Computed values

## Cd5SSe4 in I-4, neutral missing Cd atom (next to 1 S and 3 Se), 30-atom cell, from the pure elements
r2SCAN+D3(BJ)-ATM results
remark: doubtful: it includes the strain energy of another functional's geometry
defect formation energy: 4.14 eV

## BaMg2Sb2 in P-3m1
r2SCAN+rVV10 results
energy above hull: 0.0 meV/atom
cohesive energy: 3.25 eV/atom
density: 4.44 g/cm³
formation energy with spin-orbit coupling: -0.958 eV/atom
experiment: density 4.47 g/cm³ (Al2CaSi2 type, X-ray density)

## Lu3Sc in P63/mmc
r2SCAN meta-GGA results
density: 8.39 g/cm³
energy above competing phases: 9 meV/atom
cohesive energy: 4.25 eV/atom
states at Fermi level: 0.82 per eV per atom

## GaAs/Al0.875Ga0.125As0.875P0.0625Sb0.0625 interface (substrate: GaAs(001))
HSE06 + SOC results
electron barrier from the first layer into the second: 0.106 eV
hole barrier from the first layer into the second: 0.389 eV
theoretical first layer's gap: 1.304 eV
theoretical second layer's gap: 1.800 eV

## lithium superoxide (LiO2) in Immm
r2SCAN meta-GGA results
electron phonon coupling lambda: 0.61
three lowest branches share of lambda: 58 %
superconducting temperature: 3.8 K
superconducting temperature anisotropic: 13 K
superconducting temperature by McMillan's formula: 4.1 K
superconducting temperature by Allen and Dynes formula: 4.2 K

## Tl3Ga9O2S13 in P-6
r2SCAN meta-GGA results
electrons per atom (filled shells, Ga 4p): 1.3
band centre from the valence band top (filled shells, Ga 4p): -4.27 eV
electrons per atom (filled shells, O 2p): 4.9
band centre from the valence band top (filled shells, O 2p): -4.17 eV
electrons per atom (filled shells, S 3p): 4.6
band centre from the valence band top (filled shells, S 3p): -2.14 eV

## Ti5TaFe4 in P4/mmm
r2SCAN meta-GGA results
shear modulus: 96.7 GPa
Young's modulus: 248 GPa
Poisson ratio: 0.28
density: 7.83 g/cm³
hydrostatic bulk modulus: 191 GPa
universal anisotropy index: 0.34

## Ti5O2 in C2/c
r2SCAN meta-GGA results
elastic constant (C44): 108 GPa
elastic constant (C55): 98.1 GPa
elastic constant (C66): 62.7 GPa
elastic constant (C15): 6.1 GPa
elastic constant (C25): 1.3 GPa
elastic constant (C35): -14.3 GPa

## La8Ge3Se4S in R-3m
r2SCAN+rVV10 results
states at the Fermi level per eV per atom of its element (La 5d): 0.40
states at the Fermi level per eV per atom of its element (La 4f): 0.061
states at the Fermi level per eV per atom of its element (Ge 4s): 0.001
states at the Fermi level per eV per atom of its element (Ge 4p): 0.13
states at the Fermi level per eV per atom of its element (Se 4p): 0.047
states at the Fermi level per eV per atom of its element (S 3p): 0.030

## V2SiO4 in Pnma
r2SCAN meta-GGA results
volume: 10.9 Å³/atom

## Zr4CuAg in P4/mmm
r2SCAN meta-GGA results
shear modulus: 45.2 GPa
Young's modulus: 119 GPa
Poisson ratio: 0.32
density: 7.31 g/cm³
hydrostatic bulk modulus: 110 GPa
universal anisotropy index: 1.0

## TaNb5 in Cmmm
r2SCAN meta-GGA results
bulk modulus: 180 GPa